Computed values

* Hf2TeS6 (space group No. 12): r²SCAN+rVV10 G 20.6 GPa, tensile modulus 51.8 GPa, Poisson ratio (ν) 0.26, ρ 5.28 g cm⁻³, bulk modulus of elasticity 26.3 GPa, universal anisotropy index A^U 8.9